{"compound": "eta-W₆Co₆C", "method": "r2SCAN", "bulk elastic modulus [GPa]": 293}
{"compound": "Co2GaGe2", "space_group": "C2/c", "method": "r2SCAN", "3d-projected electron count per Co site in the occupied bands": 8.0, "DOS-weighted average of E − EF over occupied Co 3d states [eV]": -2.08, "4s-projected electron count per Ga site in the occupied bands": 1.2, "DOS-weighted average of E − EF over occupied Ga 4s states [eV]": -6.50, "4p-projected electron count per Ga site in the occupied bands": 2.0, "DOS-weighted average of E − EF over occupied Ga 4p states [eV]": -4.46}
{"compound": "RbCrSnCl₆ (rubidium chromium tin chloride)", "space_group": "P312", "method": "r2SCAN+U+rVV10", "energy separation to the next valence band of the same spin [eV]": 0.06}
{"compound": "Zn₂GeF₆", "space_group": "P3̄1m", "system": "electron carriers", "method": "HSE06 + spin-orbit coupling", "maximum S²σ/τ at room temperature [×10¹⁰ W/(m K² s)]": 3.3, "maximum S²σ/τ at 600 K [×10¹⁰ W/(m K² s)]": 9.1, "maximum S²σ/τ at 900 K [×10¹⁰ W/(m K² s)]": 19}